Calculated properties

## anti-ReO3 Cu3N
PBE+D3 results
ω_max(Γ) with LO-TO splitting: 677 cm^-1
ωLO(Γ): 677 cm^-1

## geikielite (MgTiO3) (R-3)
PBEsol, harmonic, on the crystal relaxed again in that results
ω_max(Γ) with LO-TO splitting: 794 cm^-1